Computed values

Calculations on NbRuSi (Pnma) with GGA-PBEsol yield a cell volume of 174.4 Å³, a number of atoms in the cell of 12 and a volume per atom of 14.53 Å³.
Calculations on polonium dioxide (PoO2) (Fm-3m) with r2SCAN+D4 yield a unit cell volume of 160.8 Å³ and a number of atoms in the cell of 12.
With SevenNet-l3i5 (machine-learned potential), we obtain for Zr3TaN (Pm-3m) a unit cell volume of 94.40 Å³ and a number of formula units Z of 1.
Calculations on TlTaS3 (Pnma) with LDA yield a volume of the conventional unit cell (20 atoms) of 427.6 Å³.